Sc6CrSb2 in P-62m, no. 189; r²SCAN; shortest Sc–Cr bond length 2.74 angstrom; shortest Sc–Sb bond length 2.97 angstrom
NaCoPO4 in P2_1/c, no. 14; r²SCAN+U shifted to the HSE06 gap; absorption threshold for vertical transitions at α = 1 μm⁻¹ 5.12 eV; calculated energy difference ΔE (absorption onset minus band gap) 0.07 eV; absorption threshold for vertical transitions at α = 10 μm⁻¹ 5.37 eV; direct-transition absorption coefficient α(589 nm) 0.00 per μm; limiting efficiency of a 0.5-micrometre-thick solar cell based on the direct absorption spectrum 0.0 %
Ge2SnTe4 in C2/m, (110) surface, 7.7 Å film; r²SCAN; vacuum work function 4.71 eV
Sr4SiAs4 in P4_2/nmc, no. 137; r²SCAN+rVV10; average partial charge on strontium by Bader partitioning 1.43 e; average partial charge on silicon by Bader partitioning 0.87 e; average partial charge on arsenic by Bader partitioning -1.64 e